Computed values

Q: What does r2SCAN+rVV10 give for Cd₃Al₂Se₆ (R3, #146) (remark: with most of the surface rearranged)?
A: The flatness of the equilibrium shape is 1 and the mean surface energy of the equilibrium shape is 0.49 J/m².